Simulation summary

At the HSE06 level, Li2NiMn(PO4)2 (P21/m) shows a maximum IR mode intensity calculated with HSE06 of 1622 km/mol per formula unit, a ΣI_IR/V (all modes, HSE06) of 59.49 km/mol per Å³, a relative contribution of the most intense peak to the total infrared intensity at the HSE06 level of 19 % and a highest Γ-point phonon frequency without LO–TO splitting (HSE06) of 1155 1/cm.